DFT results

Compound & Symmetry & Method & Result \\
\hline
AlNa₃As₂ & Ibam, #72 & r²SCAN+rVV10 & cell volume 567.6 Å³; number of atoms in the cell 24 \\
Al₃Rh & P4/mmm, #123 & DFT-PBE & unit cell volume (Z = 1) 61.28 Å³; volume per atom 15.32 Å³ \\
YbSr₃S₄ & Pm3̄m, #221 & DFT-r2SCAN & cell volume V (8 atoms) 210.2 Å³ \\
ScNbP2 & R-3m & DFT-HSE06 & cell volume V (hexagonal axes, 12 atoms) 203.3 Å³ \\
V₂H & C222, #21 & DFT (LDA) & unit cell volume (6 atoms) 55.44 Å³ \\
Li2Si2O5 & Ccc2 & DFT-PBEsol & unit cell volume (36 atoms) 410.7 Å³ \\
ordered Ta₁.₅Nb₁.₅S₂ & Amm2, #38 & r²SCAN+rVV10+SOC & cell volume 351.2 Å³; number of atoms in the cell 20; volume per atom 17.56 Å³ \\
Bi₂FeNb₆ & P6̄2m, #189 & r²SCAN-L & unit-cell volume 171.5 Å³; number of atoms in the cell 9 \\
TiCoZnSb2 & R3m & r²SCAN+rVV10 & cell volume V (hexagonal axes) 287.1 Å³; number of formula units Z 3 \\
ZnCo₃Sc₄ & P4/mmm, #123 & DFT-r2SCAN & unit cell volume 130.7 Å³; number of formula units Z 1 \\
Hf2ZrSe6 & P-3m1 & PET-OMAD-S (machine-learned potential) & unit-cell volume 203.0 Å³; number of formula units Z 1; volume per atom 22.56 Å³ \\
Re₃Ti₅Sr₈O₂₄ & P1̄, #2 & r²SCAN+U & cell volume V 486.8 Å³; number of formula units Z 1 \\
SnAl₃Ba₂ & Pmm2, #25 & PET-OMat-S (machine-learned potential) & volume of the unit cell (6 atoms) 193.9 Å³; volume per atom 32.32 Å³ \\
BiBa₂SbO₆ & R3̄, #148 & r²SCANh & conventional cell volume (hexagonal axes) 467.7 Å³; number of formula units Z 3; volume per atom 15.59 Å³ \\
MgSiAs₂ & P3m1, #156 & PET-OMat-S (machine-learned potential) & unit-cell volume (4 atoms) 98.80 Å³; volume per atom 24.70 Å³ \\
Rh₂RuTi₃ & P4/mmm, #123 & SevenNet-l3i5 (machine-learned potential) & unit cell volume (6 atoms) 89.85 Å³; volume per atom 14.98 Å³ \\